Q: What does optB88-vdW give for orthorhombic In2Al3P4Sb (Imm2)?
A: The formation energy per atom is -0.4 eV/atom.

Task: estimate the r2SCAN result for monoclinic Pd2Pt2Sn (C2/m).
Answer: formation energy per atom -0.3 eV/atom

Task: estimate the SOGGA11 result for TiPtAu2 (Cmcm).
Answer: formation energy per atom -0.5 eV/atom

Task: estimate the r2SCAN result for tetragonal Sr2Ca2Zn (I4/mmm).
Answer: formation energy per atom -0.1 eV/atom

Task: estimate the r2SCAN result for Nb4CN3 (P-6m2).
Answer: formation energy per atom -1.1 eV/atom

Task: estimate the r2SCAN+rVV10 result for monoclinic CsTlHgBr4 (P21/m).
Answer: formation energy per atom -1.1 eV/atom

Task: estimate the r2SCAN result for hexagonal Dy3Co11B4 (P6/mmm).
Answer: formation energy per atom -0.3 eV/atom

Task: estimate the HSE06 result for tetragonal CoGe2 (P42/mnm).
Answer: formation energy per atom 0.1 eV/atom

Q: What does vdW-DF-cx give for monoclinic BaSrHf3O8 (Cm) (remark: doubtful: it includes the strain energy of another functional's geometry)?
A: The formation energy per atom is -3.5 eV/atom.

Task: estimate the LDA result for trigonal VHf2Pt2S10 (P-3m1) (remark: doubtful: it includes the strain energy of another functional's geometry).
Answer: formation energy per atom -1.1 eV/atom

Q: What does r2SCAN give for LiBe2AlO4 (P3m1)?
A: The formation energy per atom is -2.9 eV/atom.

Q: What does LDA give for tetragonal MgTiPt6 (P4/mmm)?
A: The formation energy per atom is -0.8 eV/atom.